Calculations on PtIn2 [Fm-3m] with DFT-PBEsol yield a volume of the unit cell (12 atoms) of 258.9 Å³ and a volume per atom of 21.57 Å³.